First-principles data

Within r2SCAN+rVV10, SnMo$_2$Se$_5$ [P1] is found to have a volume of the conventional unit cell of 1818 Å³, a number of atoms in the cell of 80 and a volume per atom of 22.72 Å³.
orthorhombic CsPbBr3 [Pnma] was studied in r²SCAN, where its volume of the conventional unit cell (Z = 4) equals 769.3 Å³.
Within GGA-PBEsol, GeTiO$_4$ [P$\bar{3}$m1] is found to have a volume of the conventional unit cell (Z = 4) of 542.0 Å³.
Within r2SCAN+rVV10, Au5SbS4 [P-1] is found to have a volume of the conventional unit cell of 922.0 Å³, a number of atoms in the cell of 40 and a volume per atom of 23.05 Å³.